Li5KSe3 (Amm2) was studied in r2SCAN+rVV10, where its crystal density equals 3.00 g/cm³ and its cohesive energy equals 3.20 eV per atom.